Simulation summary

r2SCAN meta-GGA predicts that CaGeS4Sr (space group P21/m) has a zz component of the Sr electric-field-gradient tensor in its principal axis system of -3.13 ×10²¹ V/m², a strontium electric field gradient (EFG) asymmetry parameter of 0.04, a magnitude of the Sr quadrupole coupling constant of 23.1 MHz, a frequency of the uppermost Sr NQR line of 3.84 MHz, a zz component of the Ca electric-field-gradient tensor in its principal axis system of 1.97 ×10²¹ V/m² and a calcium electric field gradient (EFG) asymmetry parameter of 0.83. HSE06 hybrid DFT predicts that AlPd2V (space group Fm-3m) (at the lattice parameters of VNi2Al) has a N(E) within ~0.2 eV of EF of 0.409 states/eV per atom, a spin polarization near the Fermi level of 19.44 % and a largest local spin magnetic moment μ_spin of 1.951 μB. r2SCAN meta-GGA gives Y8NiAg2 (space group Cm) a site-projected magnetic moment of Ni of 0.06 μB. r2SCAN meta-GGA gives schiavinatoite (BNbO4) (absolute temperature 300 K) a wavenumber below which modes carry 50% of the heat in a polycrystal with 100 nm grains of 162 cm⁻¹ and a wavenumber below which modes carry 90% of the heat in a polycrystal with 100 nm grains of 339 cm⁻¹. HSE06 hybrid DFT gives BiO4Rb2Y (space group P2/m) a calculated Eg of 2.9 eV. r2SCAN meta-GGA predicts that the PSbSnZn (110) surface (space group Cc) (remark: may be polar) has a specific surface energy of 0.6 J/m2. r2SCAN meta-GGA gives Y4GaS3 (space group I4/mmm) an Y 4d PDOS at EF (states/eV/Y atom) of 0.36, a Ga 4s PDOS at EF (states/eV/Ga atom) of 0.002, a Ga 4p PDOS at EF (states/eV/Ga atom) of 0.19 and a S 3p PDOS at EF (states/eV/S atom) of 0.042. r2SCAN+rVV10 predicts that 1L MoSSe (S side down) on an Au(111) electrode has an unrelaxed separation energy per unit area of 0.634 J/m2, a monolayer–substrate separation of 2.848 Å, a WF of the contact of 5.354 eV and a vacuum-level shift ΔE_vac upon sheet adsorption of -1.198 eV. r2SCAN meta-GGA gives C2K2Pt (space group P-3m1) (absolute temperature 300 K) a wavenumber below which vibrational modes carry 50% of the heat current of 57 cm⁻¹ and a wavenumber below which vibrational modes carry 90% of the heat current of 419 cm⁻¹. r2SCAN+rVV10 predicts that AgAsSnTe3 (space group P21/m) has a ⟨q_Bader⟩(Ag) of 0.10 e, a ⟨q_Bader⟩(Sn) of 0.69 e, a ⟨q_Bader⟩(As) of 0.17 e and a ⟨q_Bader⟩(Te) of -0.32 e. r2SCAN meta-GGA predicts that L21 Au2DyIn has an In 5p PDOS per atom integrated over occupied states of 2.4 and a centroid of the occupied In 5p PDOS (EF = 0) of -3.14 eV. r2SCAN+U predicts that O25Ti4W6 (space group Cmcm) has a shear modulus G of 34 GPa and a Young's modulus E of 90 GPa. DFT-LDA predicts that a Ta-for-Sc substitution in Cu4Ni2Sc (space group I4/mmm) (1 out of 4) has a N(E) within ~0.4 eV of EF of 0.707 states/eV per atom. r2SCAN meta-GGA gives La3Y4 (space group I4/mmm) a Bader volume averaged over La sites of 37.3 Å³ and a Bader volume averaged over Y sites of 33.6 Å³. r2SCAN+U gives CaCl6Cu2Li (space group P-1) an E_hull of 47 meV per atom and a ρ of 2.81 g/cm3. DFT (PBEsol) predicts that Hg2MgPbS4 (space group I-4) has a mh* (harmonic average over directions) of 1.096 m_0, a Voigt–Reuss–Hill shear modulus of 5.25 GPa, a Hill-averaged Young's modulus of 15.24 GPa, an elastic tensor component C11 of 60.98 GPa, an elastic tensor component C12 of 47.23 GPa and an elastic tensor component C13 of 48.57 GPa.